DFT results

Na3BP2 (space group P21/c, monoclinic) / DFT-r2SCAN / elastic constant (C11) 39.1 GPa / elastic constant (C12) 25.5 GPa / elastic constant (C13) 18.2 GPa / elastic constant (C22) 36.5 GPa / elastic constant (C23) 13.6 GPa / elastic constant (C33) 46.5 GPa
Ni3Fe4(PO4)6 (space group P-1) / r2SCAN+U / elastic constant (C11) 293 GPa / elastic constant (C12) 80.8 GPa / elastic constant (C13) 65.4 GPa / elastic constant (C22) 208 GPa / elastic constant (C23) 78.4 GPa / elastic constant (C33) 159 GPa
LiWF6 (space group P-1, triclinic) / r2SCAN+U / elastic constant (C44) 21.5 GPa / elastic constant (C55) 21.9 GPa / elastic constant (C66) 18.5 GPa / elastic constant (C14) -6.9 GPa / elastic constant (C15) 1.6 GPa / elastic constant (C16) -1.2 GPa
Eu4OCl6 (space group P63mc, hexagonal) / r2SCAN+rVV10 and HSE06 / elastic constant (C11) 71.6 GPa / elastic constant (C12) 36.8 GPa / elastic constant (C13) 29.8 GPa / elastic constant (C33) 60.5 GPa / elastic constant (C44) 14.9 GPa
SrZnIn2 (space group Cmcm, orthorhombic) / DFT-r2SCAN / elastic constant (C44) 34.9 GPa / elastic constant (C55) 27.9 GPa / elastic constant (C66) 27.4 GPa
ScRhPdAl (space group F-43m, cubic) / DFT-r2SCAN (remark: elastically unstable) / elastic constant (C11) 151 GPa / elastic constant (C12) 163 GPa / elastic constant (C44) 69.0 GPa
Sr2LaNbN4 (space group Pmn21, orthorhombic) / DFT-r2SCAN / elastic constant (C44) 47.3 GPa / elastic constant (C55) 43.1 GPa / elastic constant (C66) 0.8 GPa
Eu2Zn2P3 (space group C2/m, monoclinic) / DFT-r2SCAN / elastic constant (C46) -3.4 GPa
Y3NiSi3 (space group C2/m, monoclinic) / DFT-r2SCAN / elastic constant (C46) 7.2 GPa
SrMg2Ir (space group Cmcm) / DFT-r2SCAN / elastic constant (C11) 93.3 GPa / elastic constant (C12) 26.8 GPa / elastic constant (C13) 41.7 GPa / elastic constant (C22) 67.3 GPa / elastic constant (C23) 23.5 GPa / elastic constant (C33) 85.2 GPa
Rb2PtS2 (space group Immm) / r2SCAN+rVV10 / elastic constant (C11) 133 GPa / elastic constant (C12) 28.7 GPa / elastic constant (C13) 19.4 GPa / elastic constant (C22) 57.6 GPa / elastic constant (C23) 22.0 GPa / elastic constant (C33) 64.2 GPa
Mn2GeSe4 (space group I-4, tetragonal) / r2SCAN+rVV10 / elastic constant (C11) 58.5 GPa / elastic constant (C12) 40.0 GPa / elastic constant (C13) 28.0 GPa / elastic constant (C33) 48.7 GPa / elastic constant (C44) 22.1 GPa / elastic constant (C66) 31.3 GPa
MnRh6SiAs3 (space group P-6m2, hexagonal) / DFT-r2SCAN / elastic constant (C11) 310 GPa / elastic constant (C12) 155 GPa / elastic constant (C13) 161 GPa / elastic constant (C33) 254 GPa / elastic constant (C44) 58.9 GPa
Mn3RhSe6 (space group R3, rhombohedral) / DFT-r2SCAN / elastic constant (C15) 4.0 GPa
Y2NiPt (space group Amm2) / DFT-r2SCAN / elastic constant (C11) 119 GPa / elastic constant (C12) 90.3 GPa / elastic constant (C13) 93.4 GPa / elastic constant (C22) 114 GPa / elastic constant (C23) 65.1 GPa / elastic constant (C33) 135 GPa
MnAu6Ge (space group I4/mmm) / DFT-r2SCAN / elastic constant (C11) 158 GPa / elastic constant (C12) 73.6 GPa / elastic constant (C13) 123 GPa / elastic constant (C33) 178 GPa / elastic constant (C44) 14.2 GPa / elastic constant (C66) 0.4 GPa